Simulation summary

Within PBE+U, EuTa2Nb4O16 (space group Amm2) (remark: another spin order may be lower) is found to have a total magnetic moment of 6.99 μB/formula unit.

Within r²SCAN, CaDy₃Mn₄Si₄ (space group P4mm, #99) (remark: 4f moments left out) is found to have a magnetic moment of 0.00 μB/formula unit.

Within r²SCAN, Be₂(BO₃)(OH)·H₂O (space group P1, #1) is found to have a magnetic moment of 0.00 μB per formula unit.

Within r²SCAN, Cd₂Ti₃O₈ (space group C2/m, #12) is found to have a magnetic moment of 0.00 μB/formula unit.

Sb₂TeS₂ (space group C2/m, #12) was studied in rev-vdW-DF2, where its total magnetic moment equals 0.00 μB per formula unit.

Ta₂Se₅ (space group P2₁/m, #11) was studied in r2SCAN+rVV10, where its total spin moment equals 0.00 μB/formula unit.

Within r²SCAN, RhIrIn₆ (space group Cmmm, #65) is found to have a total spin moment of 0.00 μB per formula unit.

Gd₂H₂ICl₃ (space group P3m1, #156) was studied in r2SCAN+rVV10, where its magnetic moment per formula unit equals 0.00 μB.